First-principles data

Compound & Symmetry & Method & Remark & Result \\
\hline
cubic ZrAgAu4 & F-43m, No. 216 & DFT-HSE06 & - & unit-cell volume (Z = 4) 450.7 Å³; volume per atom 18.78 Å³ \\
monoclinic MoO2(TeO3) & Cc, No. 9 & DFT-r2SCAN & - & volume of the conventional unit cell (28 atoms) 402.1 Å³ \\
tetragonal AuHg4 & I4/mmm, No. 139 & DFT-PBEsol & - & volume of the unit cell (Z = 2) 212.9 Å³; volume per atom 21.29 Å³ \\
rhombohedral BaPbBr6 & R-3m, No. 166 & WC & - & unit-cell volume (hexagonal axes) 806.4 Å³; number of formula units Z 3 \\
monoclinic Pt3P2 & C2/c, No. 15 & DFT-r2SCAN & - & unit cell volume 313.0 Å³; number of formula units Z 4 \\
tetragonal Cu7Al & I4/mmm, No. 139 & DFT-PBEsol & - & unit cell volume (16 atoms) 186.2 Å³ \\
triclinic SbI3Cl8 & P-1, No. 2 & r2SCAN+D3(BJ) & - & cell volume 376.2 Å³; number of formula units Z 1 \\
monoclinic ZrIr2SSe5 & Cm, No. 8 & rVV10 & - & cell volume (18 atoms) 397.6 Å³ \\
orthorhombic CdSnSe2 & Pnma, No. 62 & DFT-r2SCAN & - & volume of the conventional unit cell (16 atoms) 459.4 Å³ \\
monoclinic HgZn3Se3S & Cm, No. 8 & r2SCAN+rVV10 & - & cell volume V 368.8 Å³; number of atoms in the cell 16; volume per atom 23.05 Å³ \\
monoclinic Li2Al2Te3Se & C2, No. 5 & r2SCAN+rVV10 & - & unit cell volume 445.4 Å³; number of formula units Z 2; volume per atom 27.84 Å³ \\
rhombohedral carbon ditelluride (CTe2) & R-3c, No. 167 & rVV10 & - & cell volume V (hexagonal axes, Z = 24) 2402 Å³ \\
layered perovskite distrontium ruthenate & I4/mmm, No. 139 & DFT-PBEsol & - & unit-cell volume (14 atoms) 186.9 Å³ \\
ellisite (Tl3AsS3) & R3m, No. 160 & DFT-PBE & - & unit cell volume (hexagonal axes, Z = 3) 614.0 Å³; volume per atom 29.24 Å³ \\
CaMnAlIn2 & P4/mmm & rMS-RPBEl & not the ground state; doubtful & unit cell volume 116.5 Å³; number of atoms in the cell 5 \\
hexagonal Ti2N2Se & P63/mmc, No. 194 & SevenNet-l3i5 (machine-learned potential) & - & volume of the unit cell 130.2 Å³; number of formula units Z 2 \\